Within r2SCAN+U, VAsO2Cl [P2_1/m] is found to have a volume per atom of 15.4 Å³ per atom. Fe2Pd3Au(101) [P4/mmm] (outermost layer FePd, subsurface PdAu) was studied in r²SCAN, where its surface energy equals 1.65 J/m2. NpGeBr6 [C2/m] was studied in r2SCAN+rVV10, where its E_vac − E_CBM (monolayer) equals 5.55 eV, its monolayer thickness between outermost atomic centers equals 3.78 Å, its single-layer strain on separation from the parent crystal equals 0.0 %, its interlayer d-spacing of the bulk equals 5.79 Å and its minimum interatomic separation between neighbouring layers equals 3.90 Å. LiAgPbCl6 [P-31c] was studied in r2SCAN+rVV10, where its electric field gradient V_zz at Li equals -0.013 ×10²¹ V/m², its η_Q(Li) equals 0.00, its magnitude of e²qQ/h at the Li site equals 0.013 MHz, its highest Li NQR frequency equals 0.006 MHz, its electric field gradient V_zz at Ag equals -1.76 ×10²¹ V/m² and its η_Q(Ag) equals 0.00. Gd2MgO4 [Pnma] was studied in HSE06, on the structure from r2SCAN, of the electrons alone, at long wavelengths, where its optical birefringence equals 0.095 and its optical refractive index equals 1.969. Within r²SCAN, La2ScMg5 [I4/mmm] is found to have a mean net atomic charge of La from Bader analysis of 0.57 e, a mean net atomic charge of Sc from Bader analysis of 0.70 e and a mean net atomic charge of Mg from Bader analysis of -0.37 e. BeP2(111) [P4_12_12] (outermost layer BeP2, subsurface 3 P) was studied in r²SCAN, where its perpendicular relaxation of the outermost beryllium atoms away from the slab's central plane equals -0.74 Å. Ge5TeSe4 [C2/m] was studied in HSE06 + SOC, where its Seebeck coefficient at zero doping and T = 300 K equals 298 μV K⁻¹, its Seebeck coefficient at zero doping and T = 600 K equals 149 μV K⁻¹ and its Seebeck coefficient at zero doping and T = 900 K equals 98 μV K⁻¹. V5Ru2Fe [I4/mmm] was studied in SevenNet-0 (machine-learned potential), where its C44 equals 56.46 GPa, its ν_H equals 0.386, its polycrystalline longitudinal elastic wave velocity v_l equals 5.703 km/s, its S-wave velocity of the polycrystalline material equals 2.458 km/s and its θ_D from the mean sound velocity equals 349.5 K. Within r2SCAN+rVV10, SrTiO3(100) (Pm-3m) covered by Y2S3(10-1) (P2_1/m) is found to have an ideal work of separation (W_sep) of 1.09 J/m2, a closest atomic contact across the interface of 2.24 Å and an interfacial dipole of 1.73 eV. Zn6Ga2Al [P-1] was studied in r²SCAN, where its wavelength of the dip in reflectivity equals 610 nm and its reflectivity at the dip equals 82 %. C12O12Ru4S4 [I-43m] (under 3 GPa) was studied in r2SCAN+rVV10, where its frequency of the lowest Γ-point optical mode (negative values denote imaginary frequencies) equals 83.77 cm^-1.